DFT-r2SCAN gives potassium tetraamidozincate (space group P2$_{1}$/c, monoclinic) a mean Bader basin volume (K) of 20.2 Å³, a mean Bader basin volume (Zn) of 12.4 Å³, a mean Bader basin volume (N) of 17.9 Å³ and a mean Bader basin volume (H) of 4.7 Å³. DFT-r2SCAN gives L12 Pt3Zn (space group Pm-3m) a field gradient Vzz (Zn) of 0.00 ×10²¹ V/m². DFT-r2SCAN gives RbSr$_{2}$F$_{6}$ (space group Fmmm, orthorhombic) a formation energy of -3.4 eV per atom. r²SCAN+rVV10 predicts that Pt5Ge2As3 (space group Pnma) (no spin) has a density of 12.85 g/cm³, a cohesive energy of 5.12 eV/atom and a states at Fermi level of 0.363 per eV per atom. r²SCAN+rVV10 shifted to the HSE06 gap gives C$_{3}$H$_{4}$N$_{2}$OS (space group P2$_{1}$/c, monoclinic) an onset of direct absorption at 1 per μm of 4.95 eV, a theoretical onset above band gap of 0.10 eV, an onset of direct absorption at 10 per μm of 4.99 eV, a direct absorption at 589 nm of 0.00 per μm and an efficiency of an ideal solar cell 0.5 μm thick by direct absorption of 0.0 %. DFT-r2SCAN predicts that the (110) surface of Sc5BSe4 (space group I4/m) (ending in Se over Sc) has a surface energy of 0.7 J/m². GFN1-xTB (tight binding) predicts that a neutral platinum vacancy (VPt) (next to 6 Se) in Pt$_{3}$Se$_{4}$ (space group R-3m, rhombohedral) (28-atom cell) has a density of states within about 0.4 eV of the Fermi level of 0.476 states/eV per atom. r²SCAN+rVV10 shifted to the HSE06 gap predicts that C16H14BrNO2 (space group P21) has a refractive index at 589 nm (at 12° from c) of 1.71, a refractive index at 589 nm (along b) of 1.81 and a refractive index at 589 nm (at 19° from a) of 1.82. DFT-r2SCAN gives chalcopyrite zinc germanium phosphide (211) (space group I-42d, tetragonal) a surface energy of 1.0 J/m². DFT-r2SCAN predicts that Y$_{4}$Ni$_{3}$Pd (space group Pmm2, orthorhombic) has a width of hyperbolic range of 0.00 eV and a mean interband ε2 from 800 to 2500 nm of 30. HSE06+D3 gives ZnIn2GeN4 (space group I-42m) a theoretical least direct gap of 1.69 eV, a density of 6.76 g/cm³ and an energy above competing phases of 50 meV/atom. r²SCAN shifted to the HSE06 gap gives Gd2ReO5 (space group P4/n) a refractive index at 589 nm (across c) of 2.41 and a refractive index at 589 nm (along c) of 2.68.